orthorhombic Pd2 Zr1 in No. 71, (110) face by r2SCAN+rVV10 => work function Φ 4.16 eV
hexagonal Ga1 Pd1 Zr1 in No. 194 by vdW-DF-cx => density of states within about 0.4 eV of the Fermi energy 0.542 states/eV per atom
orthorhombic Mo3 N2 W1 in No. 25, uniaxial strain ε = +2% along [001] by DFT-r2SCAN => density of states within about 0.2 eV of the Fermi energy 0.365 states/eV per atom, strain-induced change in total energy 6.886 meV per atom, longitudinal stress in uniaxial tension (+) or compression (−) 9.162 GPa
rynersonite (CaTa<sub>2</sub>O<sub>6</sub>), n-type conduction by r2SCAN+SOC => thermopower S with 1e+18 carriers/cm³ at 900 K -753 μV K⁻¹, thermopower S with 1e+19 carriers/cm³ at 900 K -555 μV K⁻¹, thermopower S with 1e+20 carriers/cm³ at 900 K -358 μV K⁻¹, thermopower S with 1e+21 carriers/cm³ at 900 K -172 μV K⁻¹